Q: What does DFT-r2SCAN give for P1 Pd1 Rh1 (space group P4/nmm)?
A: The energy above the convex hull is 13 meV per atom, the crystal binding energy relative to isolated atoms is 4.99 eV atom⁻¹, the Fermi-level density of states is 0.17 per eV per atom, the bare Sommerfeld coefficient is 1.20 mJ/(mol K²) and the density ρ is 9.25 g/cm3.

Q: What does DFT-r2SCAN give for Cu1 Ga1 Rh1 Se4 (space group P4122)?
A: The energy above the convex hull is 68 meV per atom, the crystal binding energy relative to isolated atoms is 3.67 eV atom⁻¹, the Fermi-level density of states is 0.79 per eV per atom, the bare Sommerfeld coefficient is 13.02 mJ/(mol K²) and the density ρ is 6.47 g/cm3.

Q: What does DFT-r2SCAN give for Al2 C1 Co1 Zr3 (space group Fd-3m)?
A: The energy above the convex hull is 0.0 meV per atom, the crystal binding energy relative to isolated atoms is 5.91 eV atom⁻¹, the Fermi-level density of states is 0.60 per eV per atom, the bare Sommerfeld coefficient is 9.87 mJ/(mol K²) and the density ρ is 6.00 g/cm3.

Task: estimate the DFT-r2SCAN result for Ni1 Rh2 Se4 (space group Fd-3m).
Answer: energy above the convex hull 0.0 meV per atom, crystal binding energy relative to isolated atoms 4.15 eV atom⁻¹, Fermi-level density of states 0.39 per eV per atom, bare Sommerfeld coefficient 6.44 mJ/(mol K²) and density ρ 7.35 g/cm3